## AuIn₂ (C2/m)
r²SCAN results
interband ε_2 at 0.5 eV: 72
interband ε_2 at 0.75 eV: 47
interband ε_2 at 1 eV: 37
interband ε_2 at 1.25 eV: 33
interband ε_2 at 1.5 eV: 38
interband ε_2 at 2 eV: 30

## Sc3Ga4 (I4/mmm)
r²SCAN results
interband ε_2 at 3 eV: 11
interband ε_2 at 5 eV: 12

## Au₄Ge (Cmmm)
r²SCAN results
interband ε_2 at 0.5 eV: 34
interband ε_2 at 0.75 eV: 28
interband ε_2 at 1 eV: 25
interband ε_2 at 1.25 eV: 22
interband ε_2 at 1.5 eV: 13
interband ε_2 at 2 eV: 9.7

## CaMg₄In₁₅ (P4/mmm)
r²SCAN results
interband ε_2 at 0.5 eV: 149
interband ε_2 at 0.75 eV: 140
interband ε_2 at 1 eV: 88
interband ε_2 at 1.25 eV: 49
interband ε_2 at 1.5 eV: 29
interband ε_2 at 2 eV: 14